AlFeCe3S7 (P63), at 300 K / DFT (r2SCAN) / frequency below which heat is carried (50%): 37 cm-1 / frequency below which heat is carried (90%): 120 cm-1
MnGd3I3(100) surface (P21/m), I termination above I and Gd / r2SCAN+rVV10 / outer atoms move out from slab middle (I): 0.11 Å
HgCaNa2Sb2 (Pmc21) / r2SCAN+rVV10 / mean Bader charge (Na): 0.81 e / mean Bader charge (Ca): 1.42 e / mean Bader charge (Hg): -0.41 e / mean Bader charge (Sb): -1.31 e
GaMnCrV (F-43m) / DFT (r2SCAN) / nearest neighbours (Cr–Ga): 2.57 Å / nearest neighbours (V–Cr): 2.57 Å / nearest neighbours (V–Mn): 2.57 Å
MoSi2N4 on MoSSe / r2SCAN+rVV10 with HSE06 band edges (remark: this method failed a lab check: barrier for holes) / hole barrier from the lower sheet into the upper: 0.439 eV
Sr2BaTe3 (P-3m1), negative charge carriers (e⁻) / HSE06 with spin–orbit coupling / highest power factor over relaxation time (300 K): 10 ×10¹⁰ W/(m K² s) / highest power factor over relaxation time (600 K): 27 ×10¹⁰ W/(m K² s) / highest power factor over relaxation time (900 K): 47 ×10¹⁰ W/(m K² s)
Co2Ni2In2BiSb (Pm), 2 + 2 superlattice / vdW-DF-C09 / density of states within about 0.4 eV of the Fermi level: 0.839 states/eV per atom
ordered Ba0.5Ca0.5Ag2 (P6/mmm) / DFT (r2SCAN) (remark: metallic, and in good metals electrons carry most of the heat) / electronic thermal conductivity by Wiedemann Franz at 300 K: 53 W/(m K) / bulk over shear modulus: 2.50 / longitudinal sound speed: 3.23 km/s / transverse sound speed: 1.65 km/s / mean sound speed: 1.85 km/s / Debye temperature: 185 K / minimum lattice thermal conductivity: 0.41 W/(m K)
WMnCa2N4 (Pmn21) / DFT (r2SCAN) / shear modulus: 20.1 GPa / Young's modulus: 56.6 GPa / Poisson ratio: 0.41 / density: 5.10 g/cm³ / hydrostatic bulk modulus: 99.4 GPa / universal anisotropy index: 19
BOF (Cm) / r2SCAN+rVV10 / mean Bader charge (B): 2.46 e / mean Bader charge (O): -1.61 e / mean Bader charge (F): -0.85 e
Pt2Hf2Mg(100) surface (P4/mbm), Mg termination above Pt and, on the other side, Pt termination above Hf / DFT (r2SCAN) / mean surface energy: 1.78 J/m² / mean tensile surface stress averaged over directions: 0.9 N/m
Er4O3Br4 (Pmm2) / r2SCAN+rVV10 shifted to the HSE06 gap / refractive index at 589 nm (along a): 2.72 / refractive index at 589 nm (along b): 2.54 / refractive index at 589 nm (along c): 2.44
InPt3Pd3 (P63/m) / DFT (r2SCAN) / plasma frequency: 3.31 eV / rms Fermi velocity: 2.19 ×10⁵ m/s / resistivity times mean free path: 12.6 ×10⁻¹⁶ Ω m² / lowest plasma frequency: 3.15 eV / highest plasma frequency: 3.60 eV / resistivity times mean free path along best axis: 10.7 ×10⁻¹⁶ Ω m²
Cu2ZrRuO6 (Ibca) / DFT (r2SCAN) / largest atomic moment: 1.02 μB / magnetisation: 0.00 T / lead of parallel spins over the best other order: -66 meV per magnetic atom
GeIrO4 (P-421m) / DFT (r2SCAN) / density: 9.12 g/cm³ / energy above competing phases: 7 meV/atom / cohesive energy: 5.10 eV/atom / states at Fermi level: 0.22 per eV per atom
RhAcF7 (P21) / r2SCAN shifted to the HSE06 gap / calculated onset above band gap: 0.18 eV / onset of direct absorption at 10 per μm: 3.47 eV / direct absorption at 589 nm: 0.00 per μm / efficiency of an ideal solar cell 0.5 μm thick by direct absorption: 5.2 %
PtHf3 (Pm-3n) / DFT (r2SCAN) / lattice constant a: 5.369 Å / density: 15.67 g/cm³ / mean distance to the nearest neighbour: 2.764 Å / mean distance from Pt to its 12 nearest neighbours: 3.002 Å
AgCuO2 (Pmmm) / hybrid DFT (HSE06) / calculated gap of one spin: 1.84 eV
Im-3m Na(111) deposited on Cmcm YGe3(001) / r2SCAN+rVV10 / work of separation: 1.10 J/m² / shortest distance across: 2.76 Å / contact potential: -1.44 eV
antiperovskite ZnNi3C, +1.6% biaxial strain in the (001) plane / hybrid DFT (HSE06) / lowest optical phonon at the zone centre (negative if imaginary): 142.2 cm⁻¹
monoclinic HfO2, defect pair of La on the Hf site and a H interstitial (La_Hf–H_i) / hybrid DFT (HSE06) (remark: the host may rearrange around La_Hf–H_i(+2)) / transition level above valence band (+2/+1): 0.25 eV / transition level below conduction band (+2/+1): 5.44 eV
ordered HgGe0.5Si0.5P2 (I-4), at 600 K / DFT (r2SCAN) / lattice thermal conductivity (a): 1.2 W/(m K) / lattice thermal conductivity (b): 1.2 W/(m K) / lattice thermal conductivity (c): 1.1 W/(m K)
ZrSr3F10 (Cmcm) / hybrid DFT (HSE06) / calculated band gap: 8.22 eV
Hf3ZrSn2 (P-4m2) / DFT (r2SCAN) / lowest optical phonon at the zone centre (negative if imaginary): 60.74 cm⁻¹
Np3NaK4O8 (R-3m) / r2SCAN+U / site moments (Np): 2.90 μB
half-Heusler NiMgSb / DFT (r2SCAN) / bulk modulus: 93 GPa
ZnScY (Pnma) / DFT (r2SCAN) / resistivity times mean free path along worst axis: 105 ×10⁻¹⁶ Ω m²
C5H13N3O4S (P-1) / r2SCAN+rVV10 / energy above hull: 96 meV/atom / cohesive energy: 4.29 eV/atom / density: 1.53 g/cm³
CdNaPO4 (Pnma), at 600 K / DFT (r2SCAN) / lattice thermal conductivity: 1.6 W/(m K) / isotopically pure lattice thermal conductivity: 1.6 W/(m K) / lattice thermal conductivity in 100 nm grains: 1.4 W/(m K) / lattice thermal diffusivity: 0.55 mm²/s / isochoric heat capacity: 2.90 MJ/(m³ K) / heat capacity weighted anharmonic linewidth percent of frequency: 7.2
CuIrSiS4 (Imma), electrons / HSE06 with spin–orbit coupling / Seebeck coefficient at 900 K (doping 1e+18 per cm³): -567 μV/K / Seebeck coefficient at 900 K (doping 1e+19 per cm³): -371 μV/K / Seebeck coefficient at 900 K (doping 1e+20 per cm³): -195 μV/K / Seebeck coefficient at 900 K (doping 1e+21 per cm³): -109 μV/K
Ag6La2Sr (P6/mmm) / DFT (r2SCAN) / resistivity times mean free path along worst axis: 19.8 ×10⁻¹⁶ Ω m²
TmBi (Fm-3m), electrons / r2SCAN with spin–orbit coupling (remark: The undoped crystal's own electrons and holes change the coefficient by 10 μV/K or more up to 10²¹ per cm³ at 300 K, up to 10²¹ at 600 K and up to 10²¹ at 900 K, and the second set's often at heavier doping and lower temperature too. Those values hang on the overlap, and on giving electrons and holes the same relaxation time. r2SCAN can close a real gap. In the DFT code and without spin-orbit coupling, HSE06 gives these bands no gap) / Seebeck coefficient at 300 K (doping 1e+18 per cm³): -6 μV/K / Seebeck coefficient at 300 K (doping 1e+19 per cm³): -6 μV/K / Seebeck coefficient at 300 K (doping 1e+20 per cm³): -7 μV/K / Seebeck coefficient at 300 K (doping 1e+21 per cm³): -8 μV/K